HSE06 + SOC predicts that holes in wurtz-stannite GaCd2AgSe4 has a Seebeck coefficient (1e+18 cm⁻³ doping, 300 K) of 461 μV K⁻¹, a Seebeck coefficient (1e+19 cm⁻³ doping, 300 K) of 272 μV K⁻¹, a Seebeck coefficient (1e+20 cm⁻³ doping, 300 K) of 126 μV K⁻¹ and a Seebeck coefficient (1e+21 cm⁻³ doping, 300 K) of 38 μV K⁻¹. HSE06 + SOC gives electrons in orthorhombic dicalcium germanide a Seebeck coefficient (1e+18 cm⁻³ doping, 300 K) of -367 μV K⁻¹, a Seebeck coefficient (1e+19 cm⁻³ doping, 300 K) of -183 μV K⁻¹, a Seebeck coefficient (1e+20 cm⁻³ doping, 300 K) of -90 μV K⁻¹ and a Seebeck coefficient (1e+21 cm⁻³ doping, 300 K) of -36 μV K⁻¹. HSE06 + SOC gives electrons in monoclinic BiAsSe3 (P2_1/m) a Seebeck coefficient (1e+18 cm⁻³ doping, 300 K) of -382 μV K⁻¹, a Seebeck coefficient (1e+19 cm⁻³ doping, 300 K) of -194 μV K⁻¹, a Seebeck coefficient (1e+20 cm⁻³ doping, 300 K) of -79 μV K⁻¹ and a Seebeck coefficient (1e+21 cm⁻³ doping, 300 K) of -35 μV K⁻¹. r²SCAN + SOC gives electrons in orthorhombic lanthanum fluoride (Pmmn) (remark: The electrons are so heavy that they may hop rather than move in bands, which the calculation assumes) a Seebeck coefficient (1e+18 cm⁻³ doping, 300 K) of -730 μV K⁻¹, a Seebeck coefficient (1e+19 cm⁻³ doping, 300 K) of -532 μV K⁻¹, a Seebeck coefficient (1e+20 cm⁻³ doping, 300 K) of -336 μV K⁻¹ and a Seebeck coefficient (1e+21 cm⁻³ doping, 300 K) of -155 μV K⁻¹. HSE06 + SOC gives electrons in monoclinic CuLaS2 (P2_1/c) a Seebeck coefficient (1e+18 cm⁻³ doping, 300 K) of -430 μV K⁻¹, a Seebeck coefficient (1e+19 cm⁻³ doping, 300 K) of -238 μV K⁻¹, a Seebeck coefficient (1e+20 cm⁻³ doping, 300 K) of -97 μV K⁻¹ and a Seebeck coefficient (1e+21 cm⁻³ doping, 300 K) of -46 μV K⁻¹. r²SCAN + SOC gives holes in orthorhombic SiSeS (Ima2) a Seebeck coefficient (1e+18 cm⁻³ doping, 300 K) of 641 μV K⁻¹, a Seebeck coefficient (1e+19 cm⁻³ doping, 300 K) of 443 μV K⁻¹, a Seebeck coefficient (1e+20 cm⁻³ doping, 300 K) of 253 μV K⁻¹ and a Seebeck coefficient (1e+21 cm⁻³ doping, 300 K) of 87 μV K⁻¹. r²SCAN + SOC predicts that electrons in orthorhombic silver selenide (P2_12_12_1) (remark: The undoped crystal's own electrons and holes change the coefficient by 10 μV/K or more up to 10¹⁹ per cm³ at 300 K, up to 10¹⁹ at 600 K and up to 10²⁰ at 900 K, and the second set's often at heavier doping and lower temperature too. Those values hang on the overlap, and on giving electrons and holes the same relaxation time. r2SCAN can close a real gap. HSE06 gives these bands no gap) has a Seebeck coefficient (1e+18 cm⁻³ doping, 300 K) of -30 μV K⁻¹, a Seebeck coefficient (1e+19 cm⁻³ doping, 300 K) of -45 μV K⁻¹ and a Seebeck coefficient (1e+20 cm⁻³ doping, 300 K) of -26 μV K⁻¹. r²SCAN + SOC predicts that electrons in Ag2HgSiSe2S2 (Fmm2) (remark: The undoped crystal's own electrons and holes change the coefficient by 10 μV/K or more up to 10¹⁸ per cm³ at 600 K and up to 10¹⁹ at 900 K, and the second set's often at heavier doping and lower temperature too. Those values hang on the gap, and on giving electrons and holes the same relaxation time. r2SCAN usually makes a gap too narrow. HSE06 gives these bands a gap of 1.08 eV) has a Seebeck coefficient (1e+18 cm⁻³ doping, 300 K) of -248 μV K⁻¹, a Seebeck coefficient (1e+19 cm⁻³ doping, 300 K) of -93 μV K⁻¹ and a Seebeck coefficient (1e+20 cm⁻³ doping, 300 K) of -29 μV K⁻¹. HSE06 + SOC predicts that electrons in trigonal Au3CsS2 (P-3m1) has a Seebeck coefficient (1e+18 cm⁻³ doping, 300 K) of -420 μV K⁻¹, a Seebeck coefficient (1e+19 cm⁻³ doping, 300 K) of -247 μV K⁻¹, a Seebeck coefficient (1e+20 cm⁻³ doping, 300 K) of -123 μV K⁻¹ and a Seebeck coefficient (1e+21 cm⁻³ doping, 300 K) of -55 μV K⁻¹. HSE06 + SOC predicts that holes in BaCuSF (P4/nmm) has a Seebeck coefficient (1e+18 cm⁻³ doping, 300 K) of 637 μV K⁻¹, a Seebeck coefficient (1e+19 cm⁻³ doping, 300 K) of 439 μV K⁻¹, a Seebeck coefficient (1e+20 cm⁻³ doping, 300 K) of 240 μV K⁻¹ and a Seebeck coefficient (1e+21 cm⁻³ doping, 300 K) of 59 μV K⁻¹. HSE06 + SOC gives electrons in triclinic Cd(C4H3N2Cl)2(SCN)2 (P-1) a Seebeck coefficient (1e+18 cm⁻³ doping, 300 K) of -634 μV K⁻¹, a Seebeck coefficient (1e+19 cm⁻³ doping, 300 K) of -436 μV K⁻¹, a Seebeck coefficient (1e+20 cm⁻³ doping, 300 K) of -240 μV K⁻¹ and a Seebeck coefficient (1e+21 cm⁻³ doping, 300 K) of -68 μV K⁻¹. HSE06 + SOC predicts that electrons in trigonal Ca2BaO3 (P-3m1) has a Seebeck coefficient (1e+18 cm⁻³ doping, 300 K) of -540 μV K⁻¹, a Seebeck coefficient (1e+19 cm⁻³ doping, 300 K) of -344 μV K⁻¹, a Seebeck coefficient (1e+20 cm⁻³ doping, 300 K) of -161 μV K⁻¹ and a Seebeck coefficient (1e+21 cm⁻³ doping, 300 K) of -46 μV K⁻¹. HSE06 + SOC predicts that electrons in Ba4O3F2 (C2/m) has a Seebeck coefficient (1e+18 cm⁻³ doping, 300 K) of -458 μV K⁻¹, a Seebeck coefficient (1e+19 cm⁻³ doping, 300 K) of -270 μV K⁻¹, a Seebeck coefficient (1e+20 cm⁻³ doping, 300 K) of -133 μV K⁻¹ and a Seebeck coefficient (1e+21 cm⁻³ doping, 300 K) of -25 μV K⁻¹. r²SCAN + SOC gives holes in hexagonal BTO a Seebeck coefficient (1e+18 cm⁻³ doping, 300 K) of 613 μV K⁻¹, a Seebeck coefficient (1e+19 cm⁻³ doping, 300 K) of 416 μV K⁻¹, a Seebeck coefficient (1e+20 cm⁻³ doping, 300 K) of 224 μV K⁻¹ and a Seebeck coefficient (1e+21 cm⁻³ doping, 300 K) of 102 μV K⁻¹. HSE06 + SOC gives holes in triclinic AgScCr2O8·2H2O (P-1) (remark: The holes are so heavy that they may hop rather than move in bands, which the calculation assumes) a Seebeck coefficient (1e+18 cm⁻³ doping, 300 K) of 713 μV K⁻¹, a Seebeck coefficient (1e+19 cm⁻³ doping, 300 K) of 515 μV K⁻¹, a Seebeck coefficient (1e+20 cm⁻³ doping, 300 K) of 319 μV K⁻¹ and a Seebeck coefficient (1e+21 cm⁻³ doping, 300 K) of 136 μV K⁻¹. HSE06 + SOC predicts that holes in rhombohedral SnZrO3 (R-3) has a Seebeck coefficient (1e+18 cm⁻³ doping, 300 K) of 417 μV K⁻¹, a Seebeck coefficient (1e+19 cm⁻³ doping, 300 K) of 226 μV K⁻¹ and a Seebeck coefficient (1e+20 cm⁻³ doping, 300 K) of 76 μV K⁻¹. HSE06 + SOC gives holes in orthorhombic Mg2CuLaS4 (Cmcm) a Seebeck coefficient (1e+18 cm⁻³ doping, 300 K) of 514 μV K⁻¹, a Seebeck coefficient (1e+19 cm⁻³ doping, 300 K) of 323 μV K⁻¹ and a Seebeck coefficient (1e+20 cm⁻³ doping, 300 K) of 163 μV K⁻¹. r²SCAN + SOC gives electrons in tetragonal barium tetrafluorostannate a Seebeck coefficient (1e+18 cm⁻³ doping, 300 K) of -568 μV K⁻¹, a Seebeck coefficient (1e+19 cm⁻³ doping, 300 K) of -369 μV K⁻¹, a Seebeck coefficient (1e+20 cm⁻³ doping, 300 K) of -174 μV K⁻¹ and a Seebeck coefficient (1e+21 cm⁻³ doping, 300 K) of -29 μV K⁻¹. r²SCAN + SOC predicts that holes in monoclinic TaCu3TeSe2S (Cm) has a Seebeck coefficient (1e+18 cm⁻³ doping, 300 K) of 427 μV K⁻¹, a Seebeck coefficient (1e+19 cm⁻³ doping, 300 K) of 237 μV K⁻¹, a Seebeck coefficient (1e+20 cm⁻³ doping, 300 K) of 102 μV K⁻¹ and a Seebeck coefficient (1e+21 cm⁻³ doping, 300 K) of 57 μV K⁻¹. HSE06 + SOC predicts that holes in ZrGeO4 (I41/a) has a Seebeck coefficient (1e+18 cm⁻³ doping, 300 K) of 752 μV K⁻¹, a Seebeck coefficient (1e+19 cm⁻³ doping, 300 K) of 554 μV K⁻¹, a Seebeck coefficient (1e+20 cm⁻³ doping, 300 K) of 358 μV K⁻¹ and a Seebeck coefficient (1e+21 cm⁻³ doping, 300 K) of 175 μV K⁻¹. HSE06 + SOC predicts that holes in tetragonal SnTiO4 (I4_1md) has a Seebeck coefficient (1e+18 cm⁻³ doping, 300 K) of 561 μV K⁻¹, a Seebeck coefficient (1e+19 cm⁻³ doping, 300 K) of 364 μV K⁻¹, a Seebeck coefficient (1e+20 cm⁻³ doping, 300 K) of 177 μV K⁻¹ and a Seebeck coefficient (1e+21 cm⁻³ doping, 300 K) of 51 μV K⁻¹. HSE06 + SOC predicts that holes in rhombohedral W2ZnLa2Ba2O12 (R-3) has a Seebeck coefficient (1e+18 cm⁻³ doping, 300 K) of 724 μV K⁻¹, a Seebeck coefficient (1e+19 cm⁻³ doping, 300 K) of 525 μV K⁻¹, a Seebeck coefficient (1e+20 cm⁻³ doping, 300 K) of 328 μV K⁻¹ and a Seebeck coefficient (1e+21 cm⁻³ doping, 300 K) of 138 μV K⁻¹. HSE06 + SOC predicts that electrons in Sr2ZnSbN (P21/m) has a Seebeck coefficient (1e+18 cm⁻³ doping, 300 K) of -579 μV K⁻¹, a Seebeck coefficient (1e+19 cm⁻³ doping, 300 K) of -382 μV K⁻¹, a Seebeck coefficient (1e+20 cm⁻³ doping, 300 K) of -193 μV K⁻¹ and a Seebeck coefficient (1e+21 cm⁻³ doping, 300 K) of -54 μV K⁻¹. HSE06 + SOC gives holes in orthorhombic indium(III) oxide (Pbca) (remark: The holes are so heavy that they may hop rather than move in bands, which the calculation assumes) a Seebeck coefficient (1e+18 cm⁻³ doping, 300 K) of 825 μV K⁻¹, a Seebeck coefficient (1e+19 cm⁻³ doping, 300 K) of 627 μV K⁻¹, a Seebeck coefficient (1e+20 cm⁻³ doping, 300 K) of 429 μV K⁻¹ and a Seebeck coefficient (1e+21 cm⁻³ doping, 300 K) of 233 μV K⁻¹.